Sr5Si2N6 in #12 / r²SCAN / rigidity modulus: 36.1 GPa / Young's modulus E: 94.9 GPa / Poisson's ratio (μ): 0.32 / ρ_calc: 4.47 g/cm3 / modulus of hydrostatic compression: 84.0 GPa / universal elastic anisotropy index: 1.2
DyPdSb in P63mc / r²SCAN / bulk modulus B_0: 94 GPa
Sr2Ni12P7 in #174 / r²SCAN / plasma frequency ω_p: 2.48 eV / v_F,rms: 2.04 ×10⁵ m/s / product of resistivity and mean free path: 18.6 ×10⁻¹⁶ Ω m² / minimum unscreened plasma frequency: 1.62 eV / highest plasma frequency ω_p in any direction: 3.64 eV / product of resistivity and electron mean free path along the most favourable axis: 9.57 ×10⁻¹⁶ Ω m²
chalcopyrite-type ZnSnP2 / HSE / HSE06 bulk modulus: 72.7 GPa / G_HSE06: 43 GPa / elastic modulus E at the HSE06 level: 107 GPa [experiment: bulk modulus = 69.4 GPa (chalcopyrite, 298 K)]
La3AlO6 in Cmc21 / r²SCAN / κ_L along a at 300 K (BTE, r2SCAN): 2.84 W/(m·K) / component of the lattice thermal conductivity tensor along b at 300 K (DFT-r2SCAN, BTE): 2.25 W/(m·K) / c-axis κ_lat at 300 K from first-principles Boltzmann transport (r²SCAN): 3.81 W/(m·K) / thermal-conductivity-weighted median phonon mean free path at 300 K from r2SCAN BTE calculations: 33.7 nm / isotopically pure average lattice thermal conductivity at 300 K (r2SCAN, BTE): 2.97 W/(m·K) / 4-phonon to total scattering rate ratio for heat-carrying modes (phonon BTE, r2SCAN, 300 K): 8.3 %
sulvanite-type Cu3TaTe4 / r2SCAN+rVV10 / average electron effective mass: 1.00 mₑ
SrCa7Mn6Ti2O23 in #1 / r2SCAN+U / Fermi-level density of states: 0.070 per eV per atom
TiNi15Sn4 in #123 / r²SCAN / hyperbolic bandwidth: 0.00 eV / interband ε_2 averaged over 800–2500 nm: 64